formula  space group  functional  result
AlSi2C2N  Cmc21  r²SCAN  conventional cell volume (Z = 4) 249.1 Å³
Cd3Hg4Se2Te5  R3m  PET-OMat-S (machine-learned potential)  cell volume (hexagonal axes, 42 atoms) 1464 Å³